[r²SCAN] V6CN3 (R3, no. 146): interband ε2 at 3 eV = 14, interband ε2 at 5 eV = 9.7
[r²SCAN] Al12Pd7Y2 (P-6, no. 174): atomic volume = 16.6 Å3/atom
[r²SCAN] Ga2IrCo3Mn2 (P-4m2, no. 115): DOS at EF with SOC = 0.70 per eV per atom
[HSE06 + spin-orbit coupling] AgYTe2 (P-42_1m, no. 113), holes: Seebeck coefficient (1e+18 cm⁻³ doping, 900 K) = 605 μV/K, Seebeck coefficient (1e+19 cm⁻³ doping, 900 K) = 409 μV/K, Seebeck coefficient (1e+20 cm⁻³ doping, 900 K) = 227 μV/K, Seebeck coefficient (1e+21 cm⁻³ doping, 900 K) = 101 μV/K
[HSE06] Rb2ZrMo3O12 (C2/c), (110) surface, ending in O (out of RbMoO) over 2 O, RbMo (out of RbMoO) and RbO, from the bulk band edges: conduction band minimum below the vacuum level = 3.74 eV
[r2SCAN+rVV10] In3YBr6 (P2_1/c, no. 14): convex hull distance ΔE_hull = 32 meV/atom, crystal binding energy relative to isolated atoms = 3.40 eV atom⁻¹, ρ_calc = 4.47 g cm⁻³
[r²SCAN] RuCrSrBaO6 (P6_3mc, no. 186): ρ_calc = 6.14 g cm⁻³, crystal binding energy relative to isolated atoms = 5.47 eV atom⁻¹
[r2SCAN+U] V2NbBaO8 (C2/m, no. 12): first-neighbor distance r(V–O) = 1.66 angstrom, first-neighbor distance r(Nb–O) = 1.97 angstrom, first-neighbor distance r(Ba–O) = 2.76 angstrom
[r²SCAN] CoLaGe3 (Cmmm, no. 65): free-carrier plasma frequency = 3.25 eV, Fermi velocity vF (rms) = 4.01 ×10⁵ m/s, electrical resistivity times electron MFP = 20.7 ×10⁻¹⁶ Ω m², ωp,min = 2.01 eV, maximum plasma frequency = 3.85 eV, ρλ along the most favorable axis = 15.1 ×10⁻¹⁶ Ω m²
[HSE06+D3] AlYAs2 (I-42d, no. 122): calculated smallest valence-to-conduction band separation at the same k-point = 0.45 eV, calculated band gap including spin-orbit coupling = 0.42 eV, ρ_calc = 4.94 g cm⁻³, formation energy with respect to competing phases = 321 meV/atom
[r2SCAN+rVV10 shifted to the HSE06 gap] Bi2Sn2RbCs (P3m1, no. 156): calculated absorption threshold measured from the band-gap energy = 0.10 eV, threshold energy for direct absorption of 10 per micrometer = 1.38 eV, direct-transition absorption coefficient α(589 nm) = 32 per μm, η_max of an ideal 0.5 μm thick solar cell (direct transitions only) = 1.3 %
[r²SCAN] Np2CoNaO8 (Cmmm, no. 65): first-neighbor distance r(Co–O) = 1.87 angstrom, first-neighbor distance r(Np–O) = 1.89 angstrom, first-neighbor distance r(Na–O) = 2.13 angstrom
[HSEsol] (100) Mo6WNb2 surface (C2/m, no. 12), 12.1 Å film: calculated energy band gap = 0.00 eV
[r2SCAN+rVV10] SnLa3N (P6_3/mmc, no. 194): electric field gradient Vzz at La = 9.85 ×10²¹ V/m², La-site field-gradient asymmetry parameter = 0.25, unsigned quadrupole coupling constant (QCC) of La = 49.1 MHz, highest NQR transition frequency for La = 10.4 MHz, electric field gradient Vzz at Sn = 0.22 ×10²¹ V/m², Sn-site field-gradient asymmetry parameter = 0.00
[r²SCAN] Pd5Ni3 (P4/mmm, no. 123): atomic volume = 13.5 Å3/atom
[r²SCAN] ordered Sr0.5Ca0.5Ga (Amm2, no. 38): dNN(Ga–Ga) = 2.57 angstrom, first-neighbor distance r(Ca–Ga) = 3.20 angstrom, first-neighbor distance r(Sr–Ga) = 3.33 angstrom